Computed values

When Bi2Pb7 in P-31m is calculated with optB88-vdW (remark: doubtful: the k-mesh, or the interpolation on it, may be too coarse), the density of electronic states g(E) within roughly 0.2 eV on either side of the Fermi level is 0.614 states/eV per atom.